Li3AgH4Se2S2 (P1), 1 + 1 superlattice by r²SCAN -> average volume per atom 17 Å³ per atom
AgPtTeO6 (C2/c), temperature: 600 K by r²SCAN -> κ_lat (a axis) 5.8 W/m·K, lattice thermal conductivity along the b axis 5.3 W/m·K, c-axis phonon thermal conductivity kph 1.7 W/m·K
Mn3TeO8 (Cmc2_1) by r²SCAN+U -> magnetization M 0.0 μ_B/atom
tetragonal zircon BVO (I4_1/amd), native bismuth interstitial by r²SCAN with HSE06 band edges (remark: further charges may be stable) -> zero-phonon energy for hole capture at a centre of charge +2 3.09 eV, Franck–Condon relaxation energy on hole trapping by the +2 charge state 1.20 eV, average phonon energy ⟨ħω⟩ for hole trapping at a defect of charge +2 67 meV, Huang–Rhys factor S (lower bound, hole capture, q = +2) 17.8, classical barrier ΔEb for non-radiative hole capture in the +2 charge state 0.75 eV, luminescence band maximum for radiative capture of a hole by the defect with charge +2 1.90 eV
Zn2Sn2AsP3 (C2), phosphorus vacancy, Wyck. 4c, x/a = 0.25, y/b = 0.26, z/c = 0.77 by r²SCAN with HSE06 band edges (remark: further charges may be stable) -> no. of unpaired e⁻ (charge +1) 0.00, no. of unpaired e⁻ (charge 0) 1, no. of unpaired e⁻ (charge -1) 0.00
MgCr2Sb2(PO4)4 (P-1) by r²SCAN+U -> stiffness coefficient c44 29.3 GPa, stiffness coefficient c55 24.9 GPa, stiffness coefficient c66 24.4 GPa, stiffness coefficient c14 -7.1 GPa, stiffness coefficient c15 -7.8 GPa, stiffness coefficient c16 9.3 GPa
CrRuFe2 (P4/mmm), uniaxial ε_[110] = +2.4%, ε⊥ = 0 by BEEF-vdW (remark: doubtful) -> DOS near EF (about ±0.2 eV) 1.211 states/eV per atom, average Fermi velocity 3.009 10⁵ m/s, spin polarisation near the Fermi level -27.37 %, largest local spin magnetic moment μ_spin 2.272 Bohr magnetons, energy difference ΔE with respect to the unstrained lattice 5.873 meV atom⁻¹, applied uniaxial stress (σ > 0 for tension) 6.223 GPa
C13H6Cl2N3O2 (P2_1/c) by HSE06+D3 -> calculated minimum direct band gap 1.185 eV
Xe(100) (Fm-3m) deposited on Ba2ZnAs2(010) (Ibam) by r²SCAN+rVV10 -> work of separation per unit area 0.159 J/m2, shortest distance across the interface 3.82 Å, interface dipole -0.300 eV
CsLuW2O8 (P2/c), electron transport by HSE06 + SOC (remark: The electrons are so heavy that they may hop rather than move in bands, which the calculation assumes) -> S (600 K, doping 1e+18 cm⁻³) -752 μV K⁻¹, S (600 K, doping 1e+19 cm⁻³) -553 μV K⁻¹, S (600 K, doping 1e+20 cm⁻³) -354 μV K⁻¹, S (600 K, doping 1e+21 cm⁻³) -152 μV K⁻¹
NbAuZn (P4/nmm) by r²SCAN -> B0 150 GPa
Sr2PdGa7 (P-4m2) by r²SCAN -> abs(CQ) for Pd 23.3 MHz, highest Pd NQR frequency 6.98 MHz
Cu2ZnGeSe2S2 (Pmn2_1), temperature: 300 K by r²SCAN -> frequency below which phonons contribute 50% of κL 33 cm-1, frequency below which phonons contribute 90% of κL 64 cm-1
Th6CoTl2 (P-62m) by r²SCAN -> hyperbolic window width 0.00 eV, average interband dielectric loss factor ε″ over the 800–2500 nm band 65
Sc3Mn3Ge2Si (P-62m) by r²SCAN -> abs(CQ) for Mn 24.3 MHz, highest Mn NQR frequency 7.09 MHz, electric field gradient Vzz at Ge -3.46 ×10²¹ V/m², germanium electric field gradient (EFG) asymmetry parameter 0.54, abs(CQ) for Ge 16.4 MHz, highest Ge NQR frequency 2.67 MHz
BiCdS2Br (C2/m) by r²SCAN + SOC -> intrinsic σ/τ at 900 K 0.00023 ×10¹⁸ per Ω m s
Sc4CBi2 (I4/mmm) by r²SCAN -> stiffness coefficient c11 157 GPa, stiffness coefficient c12 27.2 GPa, stiffness coefficient c13 36.2 GPa, stiffness coefficient c33 152 GPa, stiffness coefficient c44 23.9 GPa, stiffness coefficient c66 52.6 GPa
amorphous La28.8Al11.2O60 by r²SCAN+rVV10 (remark: a learned potential made the glass) -> high-frequency relative permittivity (ε∞) 3.91, ε(0) 22.8
BaCa2LaRu (P4/mmm) by r²SCAN -> ε″ (interband, 3 eV) 6.4, ε″ (interband, 5 eV) 3.0
cinnabar (mercuric sulfide) (P3_221), shear strain of +0.75% between the [0001] and [1-100] directions by r²SCAN+D3(BJ) -> minimum optical phonon frequency ω_min at the Γ point (imaginary modes negative) 36.38 cm-1
Mn5Si3 (I4/mcm) by r²SCAN -> bare plasma frequency ωpl 2.48 eV, root mean square (RMS) electron velocity on the Fermi surface 2.51 ×10⁵ m/s, product of electrical resistivity ρ and carrier mean free path λ 22.1 ×10⁻¹⁶ Ω m², lowest free-carrier plasma energy 1.80 eV, ħω_p (max) 3.47 eV, figure of merit ρλ along the optimal transport axis 12.4 ×10⁻¹⁶ Ω m²
TlScS2 (P6_3/mmc) by r²SCAN -> frequency of the most intense Raman mode 291 cm-1, integrated intensity of the strongest Raman line as a percentage of the total 97, scattering efficiency of the strongest Raman line 310 ×10⁻⁹ per cm per sr, Raman efficiency summed over all modes 320 ×10⁻⁹ per cm per sr, average electronic contribution to the dielectric constant 7.89
SiCH2 (P3m1), neutral silicon vacancy by r²SCAN -> change in net magnetic moment per vacancy 0.00 Bohr magnetons
SrZr(PO4)2 (P-1), hole-type charge carriers by r²SCAN + SOC (remark: The holes are so heavy that they may hop rather than move in bands, which the calculation assumes) -> S (900 K, doping 1e+18 cm⁻³) 836 μV K⁻¹, S (900 K, doping 1e+19 cm⁻³) 638 μV K⁻¹, S (900 K, doping 1e+20 cm⁻³) 440 μV K⁻¹, S (900 K, doping 1e+21 cm⁻³) 245 μV K⁻¹
Sc4SnS2 (Cmcm) by r²SCAN -> B0 89 GPa
LaZn2In (Pmma), (001) surface, 15.3 Å thin film by r²SCAN+SOC -> surface energy 0.6 J/m2
amorphous La24.8Hf9.2Ta3O63 by r²SCAN+rVV10 (remark: a learned potential made the glass) -> mean Born charge of Hf 4.76 e, mean Born charge of La 4.17 e, mean Born charge of O -2.60 e, mean Born charge of Ta 5.70 e
Hg4As2O7 (Pnma) by r²SCAN shifted to the HSE06 gap -> refractive index n along [100] at λ = 589 nm 2.24, n (E ∥ b, λ = 589 nm) 2.35, refractive index for 589 nm light polarised parallel to the c-axis 2.19
cubic perovskite potassium bismuthate (Pm-3m) by r²SCAN+rVV10 -> B0 114 GPa
TiPtIn2 (Cmcm) by r²SCAN -> average volume per atom 20 Å³ per atom
BaZnO2 (barium zincate) (P3_121), hole-type charge carriers by r²SCAN + SOC -> highest power factor normalised by the relaxation time at 300 K 10 ×10¹⁰ W/(m K² s), highest power factor normalised by the relaxation time at 600 K 18 ×10¹⁰ W/(m K² s), highest power factor normalised by the relaxation time at 900 K 20 ×10¹⁰ W/(m K² s)
LiYTi2O6 (R3), uniaxial ε_[11-20] = +1%, ε⊥ = 0 by PET-MAD-S 1.6 (machine-learned potential) -> energy difference ΔE with respect to the unstrained lattice 0.907 meV atom⁻¹, applied uniaxial stress (σ > 0 for tension) 2.575 GPa